Mn6Hf2B [No. 225]
functional: PBEsol+DMFT
electronic specific heat coefficient C_el/T: 131.76 mJ/(mol K²)

Hf3Zr2Ni2 [C2/m]
functional: r²SCAN
formation energy relative to the convex hull: 33 meV atom⁻¹
cohesive energy (E_coh): 5.95 eV per atom
density of states at the Fermi level: 0.80 per eV per atom
bare linear specific-heat coefficient γ_b: 13.23 mJ/(mol K²)
mass per unit volume: 10.33 g/cm³
formation energy E_f calculated with spin–orbit coupling (SOC): -0.272 eV per atom

Sn7In4Ba3 [No. 12]
functional: r²SCAN
formation energy relative to the convex hull: 73 meV atom⁻¹
cohesive energy (E_coh): 3.16 eV per atom
density of states at the Fermi level: 0.36 per eV per atom
bare linear specific-heat coefficient γ_b: 12.0 mJ/(mol K²)
mass per unit volume: 6.47 g/cm³
formation energy E_f calculated with spin–orbit coupling (SOC): -0.410 eV per atom

ordered W0.25Mo0.75Te0.5Se0.5S [No. 156]
functional: r2SCAN+rVV10
formation energy relative to the convex hull: 58 meV atom⁻¹
cohesive energy (E_coh): 4.78 eV per atom
density of states at the Fermi level: 0.06 per eV per atom
bare linear specific-heat coefficient γ_b: 0.45 mJ/(mol K²)
mass per unit volume: 6.87 g/cm³
formation energy E_f calculated with spin–orbit coupling (SOC): -0.675 eV per atom

AlCuNb4 [No. 97]
functional: PBEsol+DMFT
electronic specific heat coefficient C_el/T: 15.168 mJ/(mol K²)

Fe6AlSi5 [Immm]
functional: r²SCAN
formation energy relative to the convex hull: 0.0 meV atom⁻¹
cohesive energy (E_coh): 4.88 eV per atom
density of states at the Fermi level: 0.13 per eV per atom
bare linear specific-heat coefficient γ_b: 3.7 mJ/(mol K²)
mass per unit volume: 6.77 g/cm³

VPt2S6 [P-3m1]
functional: PBEsol+DMFT
electronic specific heat coefficient C_el/T: 37.017 mJ/(mol K²)

Be3Fe [No. 123]
functional: PBEsol+DMFT
remark: not the ground state
electronic specific heat coefficient C_el/T: 21.260 mJ/(mol K²)